DFT results

At the DFT-HSE06 level, a random solid solution of W₀.₃₅₉Mo₀.₆₄₁S₂ (space group R3m, no. 160) shows a gaps to the conduction edge at other points (near k = (0.18, 0.18, 0)) of 1.53 eV. At the DFT-HSE06 level, a random solid solution of MgMo₀.₁W₀.₉O₄ (space group P2/c, no. 13) shows a gaps to the conduction edge at other points (near k = (0, 0.34, 0)) of 4.67 eV, a gaps to the conduction edge at other points (Γ) of 4.77 eV and a gaps to the conduction edge at other points (near k = (0.4, 0.29, 0.11)) of 5.03 eV. At the DFT-HSE06 level, a random solid solution of Ba₁.₁Sr₁.₉V₂O₈ (space group R3̄m, no. 166) (remark: The cell didn't keep the structure that is given, since the atoms of one kind of site moved 0.17 Å together, so its values are those of a distorted form) shows a gaps to the conduction edge at other points (near k = (0.38, 0, 1.13)) of 5.42 eV and a gaps to the conduction edge at other points (Γ) of 5.62 eV. According to DFT-HSE06, a random solid solution of V₁.₅Ta₀.₅O₅ (space group C2/c, no. 15) has a gaps to the conduction edge at other points (zone-boundary point k = (1, 0, 0)) of 3.06 eV, a gaps to the conduction edge at other points (near k = (0.17, 0.44, −0.08)) of 3.27 eV, a gaps to the conduction edge at other points (near k = (0, 0.56, 0)) of 3.27 eV and a gaps to the conduction edge at other points (zone-boundary point k = (0.5, 0.5, 0)) of 3.27 eV. At the DFT-HSE06 level, a random solid solution of Ba₄Nb₀.₂₅Ta₁.₇₅O₉ (space group P6₃/m, no. 176) shows a gaps to the conduction edge at other points (Γ) of 5.67 eV. At the DFT-HSE06 level, a random alloy of Cu2ZnSiSeS3 (space group Pmn21) shows a gaps to the conduction edge at other points (near k = (0, 0, 0.4)) of 2.71 eV. According to DFT-HSE06, a random alloy of Ba3V1.5P0.5O8 (space group R-3m) has a gaps to the conduction edge at other points (near k = (0.42, 0, 0.93)) of 5.38 eV, a gaps to the conduction edge at other points (near k = (0.26, 0.29, 1.48)) of 5.54 eV and a gaps to the conduction edge at other points (near k = (0.17, 0, 1.47)) of 5.54 eV. According to DFT-HSE06, a random solid solution of YAs₀.₅V₀.₅O₄ (space group I4₁/amd, no. 141) has a gaps to the conduction edge at other points (near k = (0, 0, 0.19)) of 5.05 eV.